Computed values

beta-Cu5O2(SeO3)2Cl2; r2SCAN; magnetic moment: 0.00 μB per formula unit
Cr3GaC in Cmcm; r2SCAN; magnetic moment: 0.00 μB/formula unit
Hf2Co6B in Fm-3m; PBEsol+SOC; magnetic moment: 2.32 μB/formula unit
AlTaO4 in P-42_1m; r2SCAN; total magnetic moment: 0.00 μB per formula unit
TlLaCu6Al8O24 in Pm-3; r2SCAN; net magnetic moment: 0.00 μB per formula unit
CoNi2Ga in P4/mmm; v2-sregTM; magnetic moment per formula unit: 2.09 μB
NaPd2H2 in R-3m; r2SCAN; total spin moment: 0.00 μB per formula unit
Th26N27 in Fm-3m; r2SCAN; total spin moment: 0.00 μB per formula unit
TaSiAs in P4/nmm; vdW-DF-cx; magnetic moment: 0.00 μB/formula unit
NdVO3 in Pm-3m; r2SCAN+rVV10 (remark: another spin order may be lower); magnetic moment per formula unit: 5.00 μB
LuZnPO in R-3m; r2SCAN; M_tot: 0.00 μB per formula unit
Y2CoRuSi2 in P-4m2; r2SCAN; net moment per formula unit: 0.09 μB